{"compound": "AgMnBr4", "space_group": "C2/m, no. 12", "method": "r²SCAN+U+rVV10", "magnetic moment per formula unit [μB]": 4.01}
{"compound": "L12 Fe3Al", "method": "revTPSS", "magnetic moment per formula unit [μB]": 6.9}
{"compound": "CaFe2Al3", "space_group": "P4/mmm, no. 123", "method": "TM", "remark": "another spin order may be lower", "magnetic moment per formula unit [μB]": 3.47}
{"compound": "Heusler Fe2TiSn", "space_group": "Fm-3m", "method": "r²SCAN+rVV10", "magnetic moment per formula unit [μB]": 0.00}
{"compound": "CdGa6GeAs8", "space_group": "P-42m", "method": "r²SCAN", "magnetic moment per formula unit [μB]": 0.00}
{"compound": "HoOs2Sn2", "space_group": "I4/mmm, no. 139", "method": "r²SCAN", "remark": "another spin order may be lower", "magnetic moment per formula unit [μB]": 3.86}
{"compound": "SnGeNb2(PO4)6", "space_group": "R3, no. 146", "method": "r²SCANh", "magnetic moment per formula unit [μB]": 0.00}
{"compound": "Cr5P4I4", "space_group": "P3m1", "method": "HSE", "remark": "another spin order may be lower", "magnetic moment per formula unit [μB]": 14.00}